DFT results

hexagonal NbAl (P-6m2); PET-OMAD-S (machine-learned potential); frequency of the lowest Γ-point optical mode (negative values denote imaginary frequencies): 171.5 1/cm; directionally averaged linear coefficient of thermal expansion (CTE) at room temperature: 3.647 10⁻⁶/K; linear thermal expansivity normal to the c-axis at room temperature: 4.508 10⁻⁶/K; c-axis coefficient of thermal expansion (CTE) at room temperature: 1.927 10⁻⁶/K; overall Grueneisen parameter (T = 300 K): 0.677; Cp (300 K): 45.80 J/(mol K)
cubic CdHf3N4 (Pm-3m); PET-OMAD-S (machine-learned potential); frequency of the lowest Γ-point optical mode (negative values denote imaginary frequencies): 122.1 1/cm; directionally averaged linear coefficient of thermal expansion (CTE) at room temperature: 7.028 10⁻⁶/K; overall Grueneisen parameter (T = 300 K): 1.813; Cp (300 K): 161.92 J/(mol K); entropy S at T = 298.15 K: 182.48 J/(mol K)
hexagonal CaO (P63/mmc); DFT (r2SCAN); frequency of the lowest Γ-point optical mode (negative values denote imaginary frequencies): 203.8 1/cm; directionally averaged linear coefficient of thermal expansion (CTE) at room temperature: 8.630 10⁻⁶/K; linear thermal expansivity normal to the c-axis at room temperature: 7.271 10⁻⁶/K; c-axis coefficient of thermal expansion (CTE) at room temperature: 11.35 10⁻⁶/K; overall Grueneisen parameter (T = 300 K): 1.166; Cp (300 K): 41.74 J/(mol K) [expt.: CaO (Fm-3m): linear thermal expansion coefficient = 13.12 10⁻⁶/K (298 to 1273 K), linear thermal expansion coefficient = 13 10⁻⁶/K (ceramic, 293 to 1273 K), Grüneisen parameter = 1.31, heat capacity = 42.8 J/(mol K)]
hexagonal Li3P (P63/mmc); PET-OMAD-S (machine-learned potential); frequency of the lowest Γ-point optical mode (negative values denote imaginary frequencies): 125.4 1/cm; directionally averaged linear coefficient of thermal expansion (CTE) at room temperature: 21.66 10⁻⁶/K; linear thermal expansivity normal to the c-axis at room temperature: 25.76 10⁻⁶/K; c-axis coefficient of thermal expansion (CTE) at room temperature: 13.45 10⁻⁶/K; overall Grueneisen parameter (T = 300 K): 1.084; Cp (300 K): 84.16 J/(mol K)
tetragonal Ga2Te5 (I4/m); PET-OMAD-S (machine-learned potential); frequency of the lowest Γ-point optical mode (negative values denote imaginary frequencies): 70.23 1/cm; directionally averaged linear coefficient of thermal expansion (CTE) at room temperature: 14.43 10⁻⁶/K; linear thermal expansivity normal to the c-axis at room temperature: 23.29 10⁻⁶/K; c-axis coefficient of thermal expansion (CTE) at room temperature: -3.293 10⁻⁶/K; overall Grueneisen parameter (T = 300 K): 0.726; Cp (300 K): 170.87 J/(mol K)
tetragonal Pt2CuAl (P4/mmm); DFT-PBEsol; frequency of the lowest Γ-point optical mode (negative values denote imaginary frequencies): 99.17 1/cm; directionally averaged linear coefficient of thermal expansion (CTE) at room temperature: 9.757 10⁻⁶/K; overall Grueneisen parameter (T = 300 K): 2.267; Cp (300 K): 95.96 J/(mol K); entropy S at T = 298.15 K: 135.36 J/(mol K)
trigonal ordered Ga0.5Al0.5N (P3m1); PET-OMAD-S (machine-learned potential); frequency of the lowest Γ-point optical mode (negative values denote imaginary frequencies): 173.3 1/cm; directionally averaged linear coefficient of thermal expansion (CTE) at room temperature: 3.207 10⁻⁶/K; linear thermal expansivity normal to the c-axis at room temperature: 2.543 10⁻⁶/K; c-axis coefficient of thermal expansion (CTE) at room temperature: 4.534 10⁻⁶/K; overall Grueneisen parameter (T = 300 K): 0.719; Cp (300 K): 33.50 J/(mol K)
tetragonal LaSi2NbO8 (I-4m2); DFT-PBEsol; frequency of the lowest Γ-point optical mode (negative values denote imaginary frequencies): 81.57 1/cm; mean high-frequency relative permittivity: 4.619; directionally averaged linear coefficient of thermal expansion (CTE) at room temperature: 2.530 10⁻⁶/K; overall Grueneisen parameter (T = 300 K): 0.563; Cp (300 K): 208.9 J/(mol K); entropy S at T = 298.15 K: 197.6 J/(mol K)
MgCd2S3 (P-3m1); PET-OMAD-S (machine-learned potential); frequency of the lowest Γ-point optical mode (negative values denote imaginary frequencies): 78.08 1/cm; directionally averaged linear coefficient of thermal expansion (CTE) at room temperature: 20.00 10⁻⁶/K; linear thermal expansivity normal to the c-axis at room temperature: 21.52 10⁻⁶/K; c-axis coefficient of thermal expansion (CTE) at room temperature: 16.95 10⁻⁶/K; overall Grueneisen parameter (T = 300 K): 2.265; Cp (300 K): 146.76 J/(mol K)
cotunnite-type CaF2; PET-OMAD-S (machine-learned potential); frequency of the lowest Γ-point optical mode (negative values denote imaginary frequencies): 83.54 1/cm; directionally averaged linear coefficient of thermal expansion (CTE) at room temperature: 20.35 10⁻⁶/K; overall Grueneisen parameter (T = 300 K): 1.544; Cp (300 K): 67.68 J/(mol K); entropy S at T = 298.15 K: 72.96 J/(mol K) [expt.: CaF2 (Fm-3m): linear thermal expansion coefficient = 18.9 10⁻⁶/K (Kodak Irtran 3), heat capacity = 16 cal/(mol K) (273 to 303 K, average over range); CaF2 (fluorite, Fm-3m): standard entropy = 68.87 J/(mol K) (298.15 K); CaF2 (phase not stated): Grüneisen parameter = 1.83 (thermal Grüneisen parameter)]
monoclinic ordered Ga0.4Al0.6Sb (C2); DFT-PBEsol; frequency of the lowest Γ-point optical mode (negative values denote imaginary frequencies): 67.56 1/cm; directionally averaged linear coefficient of thermal expansion (CTE) at room temperature: 4.625 10⁻⁶/K; overall Grueneisen parameter (T = 300 K): 0.557; Cp (300 K): 46.46 J/(mol K); entropy S at T = 298.15 K: 70.88 J/(mol K)
tetragonal ordered Hf0.5Zr0.5B (P4/mmm); DFT-PBEsol; frequency of the lowest Γ-point optical mode (negative values denote imaginary frequencies): 141.2 1/cm; directionally averaged linear coefficient of thermal expansion (CTE) at room temperature: 5.754 10⁻⁶/K; linear thermal expansivity normal to the c-axis at room temperature: 5.815 10⁻⁶/K; c-axis coefficient of thermal expansion (CTE) at room temperature: 5.632 10⁻⁶/K; overall Grueneisen parameter (T = 300 K): 1.265; Cp (300 K): 41.10 J/(mol K)